First-principles data

FeMg2EuH8 (space group P-3m1) / DFT (r2SCAN) / Eu magnetic moment: 6.73 Bohr magnetons / Fe magnetic moment: 0.03 Bohr magnetons